Computed values

compound & symmetry & theory & average Bader volume per Ru atom [Å³] & average Bader volume per Al atom [Å³] & average Bader volume per Si atom [Å³] \\
\hline
tetragonal Ru4AlSi3 & I4/mmm, No. 139 & DFT (r2SCAN) & 16.5 & 4.3 & 9.8 \\